Computed values

## Cr1 Ni1 O8 P2 (space group P1, triclinic)
r2SCAN+U shifted to the HSE06 gap results
RI at 589 nm (vibration direction 30° from b): 1.59
index of refraction at 56° to the a-axis for a wavelength of 589 nm: 1.62
RI at 589 nm (vibration direction 61° from b): 1.77

## KNaWCl6 (space group P-31c)
r2SCAN+U+rVV10 results
magnetic moment on the tungsten atom: 1.28 μB

## Al1 Au2 Ca2 (space group C2/c, monoclinic)
r2SCAN meta-GGA results
calculated E<sub>gap</sub>: 0.0 eV

## Bi1 Li1 Np1 S4 (space group Imma, orthorhombic)
r2SCAN+rVV10 results
conduction-band effective mass: 9.70 mₑ

## La4 O22 Si4 Ti5 (space group C2/m, monoclinic)
r2SCAN+U and PBEsol+U results
vibrational frequency with the highest IR intensity: 355 1/cm
integrated intensity of the strongest infrared absorption band: 5147 km/mol
infrared intensity sum: 39481 km/mol
wavenumber of the highest-lying longitudinal polar phonon: 1181 1/cm

## Co3 La8 Pd2 (space group C2/m, monoclinic)
r2SCAN meta-GGA results
mean La Bader volume: 30.2 Å³
mean Co Bader volume: 26.2 Å³
mean Pd Bader volume: 35.4 Å³

## Na3 O6 Sr2 U1 (space group C2/m, monoclinic)
HSE06 hybrid DFT results
calculated smallest direct gap: 3.98 eV

## MgTiAuAg (space group F-43m), Cu substituting for Ag, 1 in 8
HSE06 hybrid DFT results
N(E) within ~0.4 eV of E<sub>F</sub>: 0.460 states/eV per atom

## Mg2RhGe2 (space group C2/m)
r2SCAN meta-GGA results
calculated E<sub>gap</sub>: 0.0 eV

## SrFeCoP2 (space group I-4m2)
r2SCAN meta-GGA results
ε′(633 nm): 0.02
imaginary relative permittivity (2nk) at 633 nm: 15

## Ac1 As2 O6 Tl3 (space group P-3m1, trigonal)
r2SCAN shifted to the HSE06 gap results
lowest photon energy with direct absorption coefficient α<sub>dir</sub> ≥ 1 μm⁻¹: 3.77 eV
calculated absorption onset energy minus bandgap: 0.11 eV
lowest photon energy with direct absorption coefficient α<sub>dir</sub> ≥ 10 μm⁻¹: 4.15 eV
coefficient of direct absorption for 589 nm light: 0.00 per μm
limiting efficiency of a 0.5-micrometre-thick solar cell based on the direct absorption spectrum: 0.4 %

## Nb4SnB2P (space group P-6m2)
r2SCAN meta-GGA results
calculated E<sub>gap</sub>: 0.0 eV

## Br1 Cl6 H1 V1 (space group P1, triclinic)
r2SCAN+rVV10 results
average volume per atom: 25 Å³ per atom

## sillenite-type Bi<sub>12</sub>GeO<sub>20</sub>, H<sub>i</sub>
DD-RSH-CAM results
transition level (+/-) above E<sub>v</sub>: 3.58 eV
transition level (+/-) below E<sub>c</sub>: 0.69 eV

## Ca2 Ge3 Ni1 (space group Pmm2, orthorhombic)
r2SCAN meta-GGA results
minimum nickel–germanium bond distance d<sub>min</sub>: 2.27 Å
NN Ge–Ge separation: 2.47 Å
minimum calcium–germanium bond distance d<sub>min</sub>: 3.12 Å
minimum calcium–nickel bond distance d<sub>min</sub>: 3.17 Å

## Ga1 Gd2 O7 Sb1 (space group Imma, orthorhombic)
r2SCAN meta-GGA results
electron effective mass along a: 0.37 mₑ
conduction-band effective mass along c: 0.40 mₑ
effective mass of electrons along the crystallographic b axis: 0.41 mₑ